DFT results

Formula; Space group; Theory; Minimum over directions of the r2SCAN phonon-limited resistivity ρ at room temperature [μΩ·cm]
hexagonal KNa2; P6_3/mmc; r²SCAN; 9.68
cubic praseodymium dihydride (PrH2); Fm-3m; r²SCAN; 21.99